First-principles data

LDA gives trigonal Al3AsSb2 (space group P3m1, #156) (-0.8% (0001) biaxial strain) a mean atomic volume of 26.0 Å3/atom. r²SCAN gives orthorhombic TbNiIn2 (space group Cmcm, #63) an E_form of -0.54 eV atom⁻¹. r2SCAN+U gives orthorhombic CaYFe2O6 (space group Pmn2_1, #31) an average Ca Bader charge of 1.60 e, an average Y Bader charge of 2.25 e, an average Fe Bader charge of 1.92 e and an average O Bader charge of -1.28 e. GGA-PBEsol gives a (311) slab of fluorite calcium fluoride (thickness t = 9.8 Å) a surface ionisation energy of 7.47 eV. In the lab, CaF2 (Fm-3m) shows a surface ionisation energy of 11.96 eV (printed as work function, counted from valence band top). r2SCAN+rVV10 gives orthorhombic K2AgBi (space group Cmcm, #63) a highest lattice vibrational frequency of 175 cm-1, a highest longitudinal-optic mode frequency at the Brillouin zone centre of 175 cm-1, a first moment of the normalized phonon density of states of 85 cm-1, a T_D derived from the average phonon frequency of 164 K, a largest gap in the vibrational density of states (VDOS) of 0 cm-1 and a phonon zero-point energy E_ZP of 15.9 meV per atom. rev-vdW-DF2 predicts that trigonal InAsSSe2 (space group P3m1, #156) has an E_form of -0.34 eV atom⁻¹. r²SCAN predicts that tetragonal V5Mo4Cr (space group P4/mmm, #123) has a real permittivity ε′ at 633 nm of 2.4 and an ε_2 at 633 nm of 28. r2SCAN+U gives trigonal BaMgVF6 (space group P-31c, #163) an average Ba Bader charge of 1.76 e, an average Mg Bader charge of 1.79 e, an average V Bader charge of 1.61 e and an average F Bader charge of -0.86 e.